Calculated properties

| crystal | symmetry | functional | remark | result |
|---|---|---|---|---|
| HgS₂Sn | No. 156 | DFT-PBEsol | - | cell volume V 105.5 Å³; number of atoms in the cell 4 |
| TiW2NbO8 | Imm2 | DFT-PBEsol | - | cell volume V (Z = 2) 266.2 Å³; volume per atom 11.09 Å³ |
| ScNi2In | Fm-3m | DFT (LDA) | - | cell volume V (Z = 4) 227.3 Å³; volume per atom 14.20 Å³ |
| Br₅ClSTl₂ | No. 107 | optPBE-vdW | - | cell volume V 551.9 Å³; number of atoms in the cell 18 |
| N₂WZn | No. 186 | DFT-r2SCAN | - | cell volume V (Z = 2) 84.40 Å³ |
| CeTi2B2 | I4/mmm | DFT-r2SCAN | - | cell volume V (Z = 2) 144.1 Å³ |
| zinc-blende CW | - | revPBE | - | cell volume V 104.5 Å³; number of atoms in the cell 8 |
| F₂KTl | No. 166 | DFT-r2SCAN | - | cell volume V (hexagonal axes) 241.0 Å³; number of formula units Z 3 |
| cubic AlSb | - | DFT-PBEsol | doubtful | cell volume V 232.9 Å³; number of atoms in the cell 8; volume per atom 29.11 Å³ |
| WPtRu | P4/nmm | DFT (LDA) | - | cell volume V (Z = 2) 87.02 Å³; volume per atom 14.50 Å³ |
| N₂O₆Ti | No. 163 | r2SCAN+U+rVV10 | - | cell volume V (Z = 2) 201.2 Å³; volume per atom 11.18 Å³ |
| AsCl₂GeK | No. 187 | MACE-MPA-0 (machine-learned potential) | - | cell volume V (Z = 1) 152.1 Å³ |